DFT results

| formula | space group | method | unit cell volume (16 atoms) [Å³] | volume per atom [Å³] |
|---|---|---|---|---|
| ordered YSc0.75In0.25N2 | P2/m | PBEsol | 206.6 | 12.91 |